According to r²SCAN, Al2 As1 P1 (space group I-42d, #122) has an isochoric molar heat capacity at 50 K of 14.8 J/(mol K), an isochoric molar heat capacity at 100 K of 38.8 J/(mol K), an isochoric molar heat capacity at 200 K of 71.2 J/(mol K), an isochoric molar heat capacity at 298 K of 84.8 J/(mol K), an isochoric molar heat capacity at 600 K of 95.6 J/(mol K) and an isochoric molar heat capacity at 1000 K of 98.4 J/(mol K).

According to r²SCAN, Rb2UO4 (space group I4/mmm) has an isochoric molar heat capacity at 50 K of 50.4 J/(mol K), an isochoric molar heat capacity at 100 K of 93.8 J/(mol K), an isochoric molar heat capacity at 200 K of 134.4 J/(mol K), an isochoric molar heat capacity at 298 K of 151.2 J/(mol K), an isochoric molar heat capacity at 600 K of 167.3 J/(mol K) and an isochoric molar heat capacity at 1000 K of 172.2 J/(mol K).

According to r²SCAN, B2 O6 Sr1 Zr1 (space group R-3, #148) has an isochoric molar heat capacity at 50 K of 28 J/(mol K), an isochoric molar heat capacity at 100 K of 72 J/(mol K), an isochoric molar heat capacity at 200 K of 129 J/(mol K), an isochoric molar heat capacity at 298 K of 162 J/(mol K), an isochoric molar heat capacity at 600 K of 213 J/(mol K) and an isochoric molar heat capacity at 1000 K of 234 J/(mol K).

According to r²SCAN, terbium nickel germanide (TbNi2Ge2) (space group I4/mmm, #139) has an isochoric molar heat capacity at 50 K of 39.5 J/(mol K), an isochoric molar heat capacity at 100 K of 80.5 J/(mol K), an isochoric molar heat capacity at 200 K of 109.5 J/(mol K), an isochoric molar heat capacity at 298 K of 117.5 J/(mol K), an isochoric molar heat capacity at 600 K of 123.0 J/(mol K) and an isochoric molar heat capacity at 1000 K of 124.0 J/(mol K).

According to r²SCAN, Bi1 Ca1 O6 Sr1 Y1 (space group P-1, #2) has an isochoric molar heat capacity at 50 K of 39 J/(mol K), an isochoric molar heat capacity at 100 K of 99 J/(mol K), an isochoric molar heat capacity at 200 K of 173 J/(mol K), an isochoric molar heat capacity at 298 K of 206 J/(mol K), an isochoric molar heat capacity at 600 K of 237 J/(mol K) and an isochoric molar heat capacity at 1000 K of 245 J/(mol K).

According to r²SCAN, Ti2GeC MAX phase (space group P63/mmc, #194) has an isochoric molar heat capacity at 50 K of 12.0 J/(mol K), an isochoric molar heat capacity at 100 K of 34.8 J/(mol K), an isochoric molar heat capacity at 200 K of 64.8 J/(mol K), an isochoric molar heat capacity at 298 K of 79.2 J/(mol K), an isochoric molar heat capacity at 600 K of 93.6 J/(mol K) and an isochoric molar heat capacity at 1000 K of 97.6 J/(mol K).

At the r2SCAN+rVV10 level, Ga2 S1 Te2 (space group Cc, #9) shows an isochoric molar heat capacity at 50 K of 48.0 J/(mol K), an isochoric molar heat capacity at 100 K of 84.0 J/(mol K), an isochoric molar heat capacity at 200 K of 109.5 J/(mol K), an isochoric molar heat capacity at 298 K of 117.0 J/(mol K), an isochoric molar heat capacity at 600 K of 122.5 J/(mol K) and an isochoric molar heat capacity at 1000 K of 124.0 J/(mol K).

At the r²SCAN level, chromium aluminum boride (Cr3AlB4) (space group Pmmm, #47) shows an isochoric molar heat capacity at 50 K of 4.8 J/(mol K), an isochoric molar heat capacity at 100 K of 33.6 J/(mol K), an isochoric molar heat capacity at 200 K of 94.4 J/(mol K), an isochoric molar heat capacity at 298 K of 132.0 J/(mol K), an isochoric molar heat capacity at 600 K of 176.8 J/(mol K) and an isochoric molar heat capacity at 1000 K of 190.4 J/(mol K).

At the r2SCAN+rVV10 level, Ba5 Se4 Te1 (space group Immm, #71) shows an isochoric molar heat capacity at 50 K of 141 J/(mol K), an isochoric molar heat capacity at 100 K of 213 J/(mol K), an isochoric molar heat capacity at 200 K of 239 J/(mol K), an isochoric molar heat capacity at 298 K of 245 J/(mol K), an isochoric molar heat capacity at 600 K of 248 J/(mol K) and an isochoric molar heat capacity at 1000 K of 249 J/(mol K).

According to r2SCAN+rVV10, BiCuSe2 (space group Pnma) has an isochoric molar heat capacity at 50 K of 46.4 J/(mol K), an isochoric molar heat capacity at 100 K of 76.4 J/(mol K), an isochoric molar heat capacity at 200 K of 92.8 J/(mol K), an isochoric molar heat capacity at 298 K of 96.4 J/(mol K), an isochoric molar heat capacity at 600 K of 98.8 J/(mol K) and an isochoric molar heat capacity at 1000 K of 99.6 J/(mol K).

At the r²SCAN level, strontium niobium oxide (SrNb2O6) (space group P21/c, #14) shows an isochoric molar heat capacity at 50 K of 24.3 J/(mol K), an isochoric molar heat capacity at 100 K of 71.1 J/(mol K), an isochoric molar heat capacity at 200 K of 137.7 J/(mol K), an isochoric molar heat capacity at 298 K of 171.9 J/(mol K), an isochoric molar heat capacity at 600 K of 207.9 J/(mol K) and an isochoric molar heat capacity at 1000 K of 217.8 J/(mol K). When SrNb2O6 (P21/c) is measured, the heat capacity is 170.2 J/(mol K) (298.15 K).

According to r2SCAN+rVV10, CaY2Te4 (space group Imma) has an isochoric molar heat capacity at 50 K of 80.5 J/(mol K), an isochoric molar heat capacity at 100 K of 136.5 J/(mol K), an isochoric molar heat capacity at 200 K of 163.1 J/(mol K), an isochoric molar heat capacity at 298 K of 169.4 J/(mol K), an isochoric molar heat capacity at 600 K of 173.6 J/(mol K) and an isochoric molar heat capacity at 1000 K of 174.3 J/(mol K).